DFT results

G0W0@r²SCAN predicts that Cu1 Mn1 O3 (space group P-1) (start: r²SCAN) has a spin splitting of the conduction band edge (r2SCAN+G0W0) of 1.00 eV and a VBM spin splitting from G0W0 with an r2SCAN starting point of 0.47 eV.